We ran PBE on PtNi4Si5 [P4/mmm] and found that its volume of the conventional unit cell (10 atoms) is 121.0 Å³. We ran HSE06 on Ir₄In₄AlB [C2/m] and found that its volume of the conventional unit cell (20 atoms) is 333.6 Å³. We ran OFR2 on NbGa3 [I4/mmm] and found that its volume of the conventional unit cell (Z = 2) is 123.3 Å³. When RbCuCoO₂ [P2₁] is calculated with r2SCAN+U, the volume of the conventional unit cell (10 atoms) is 191.9 Å³. We ran EAM (force field) on Fe₂CoPt₃ [P2/m] and found that its volume of the conventional unit cell is 77.01 Å³, its number of formula units Z is 1 and its volume per atom is 12.84 Å³. We ran HSE06 on TbCuSeS [P2₁/c] and found that its volume of the conventional unit cell is 317.1 Å³, its number of formula units Z is 4 and its volume per atom is 19.82 Å³. We ran r²SCAN on ScAu₅ [P-62m] and found that its volume of the conventional unit cell is 107.3 Å³, its number of formula units Z is 1 and its volume per atom is 17.88 Å³. When Zr₂CBi₂ [P-3m1] is calculated with r²SCAN, the volume of the conventional unit cell is 116.2 Å³, the number of atoms in the cell is 5 and the volume per atom is 23.23 Å³. We ran HSE06 on Sc₅BN₆ [P2/m] and found that its volume of the conventional unit cell (Z = 1) is 126.8 Å³. When dizirconium carbide [P-3m1] is calculated with r²SCAN, the volume of the conventional unit cell (3 atoms) is 52.37 Å³. We ran PBEsol on Cd4Se3O [P-43m] and found that its volume of the conventional unit cell (Z = 1) is 197.9 Å³. When CsAg₂TaTe₃Se [Ama2] is calculated with PBEsol, the volume of the conventional unit cell (32 atoms) is 1076 Å³.